Computed values

ordered WSe$_{0.5}$S$_{1.5}$ [Pm] by r2SCAN+rVV10 → valence-band density-of-states effective mass 0.71 mₑ, hole effective density of states (Nv) at 300 K 1.5e+19 cm^-3, E(VB) − E(VB−1) 1.31 eV
AlH$_{5}$ [P2/m] by r2SCAN+rVV10 → valence-band density-of-states effective mass 3.1 mₑ, hole effective density of states (Nv) at 300 K 1.4e+20 cm^-3, E(VB) − E(VB−1) 2.08 eV
C$_{6}$H$_{18}$I$_{6}$N$_{2}$Pb [P2$_{1}$/c] by r2SCAN+rVV10 → valence-band density-of-states effective mass 0.80 mₑ, hole effective density of states (Nv) at 300 K 1.8e+19 cm^-3, E(VB) − E(VB−1) 0.33 eV
GeHK [P2$_{1}$/m] by r2SCAN+rVV10 → valence-band density-of-states effective mass 2.4 mₑ, hole effective density of states (Nv) at 300 K 9.3e+19 cm^-3, E(VB) − E(VB−1) 0.62 eV
I$_{6}$MgV$_{2}$ [C2/m] by r2SCAN+U+rVV10 → valence-band density-of-states effective mass 5.6 mₑ, hole effective density of states (Nv) at 300 K 3.3e+20 cm^-3, valence-band separation E$_{v1}$ − E$_{v2}$ within the VBM spin channel 0.01 eV
orthorhombic As$_{2}$Si [Pbam] by r2SCAN+rVV10 → valence-band density-of-states effective mass 0.61 mₑ, hole effective density of states (Nv) at 300 K 1.2e+19 cm^-3, E(VB) − E(VB−1) 0.27 eV
ordered Sn$_{0.75}$Ge$_{0.25}$S [Pm] by r2SCAN+rVV10 → valence-band density-of-states effective mass 0.94 mₑ, hole effective density of states (Nv) at 300 K 2.3e+19 cm^-3, E(VB) − E(VB−1) 0.28 eV
O$_{4}$PtS [I222] by r2SCAN+rVV10 → valence-band density-of-states effective mass 11 mₑ, hole effective density of states (Nv) at 300 K 8.8e+20 cm^-3, E(VB) − E(VB−1) 0.05 eV
I$_{4}$MgSn [C2/m] by r2SCAN+rVV10 → valence-band density-of-states effective mass 0.72 mₑ, hole effective density of states (Nv) at 300 K 1.5e+19 cm^-3, E(VB) − E(VB−1) 1.23 eV
AsGe$_{3}$P$_{2}$ [C2/m] by r2SCAN+rVV10 → valence-band density-of-states effective mass 1.1 mₑ, hole effective density of states (Nv) at 300 K 3e+19 cm^-3, E(VB) − E(VB−1) 0.33 eV
C10H8Br2CdN2 [Pban] by r2SCAN+rVV10 → valence-band density-of-states effective mass 5.0 mₑ, hole effective density of states (Nv) at 300 K 2.8e+20 cm^-3, E(VB) − E(VB−1) 0.00 eV
ClCuSe$_{2}$ [P2$_{1}$/c] by r2SCAN+rVV10 → valence-band density-of-states effective mass 3.3 mₑ, hole effective density of states (Nv) at 300 K 1.5e+20 cm^-3, E(VB) − E(VB−1) 0.00 eV
Cl$_{2}$CoO$_{3}$Sb$_{2}$ [P-1] by r2SCAN+U+rVV10 → valence-band density-of-states effective mass 4.1 mₑ, hole effective density of states (Nv) at 300 K 2.1e+20 cm^-3, valence-band separation E$_{v1}$ − E$_{v2}$ within the VBM spin channel 0.00 eV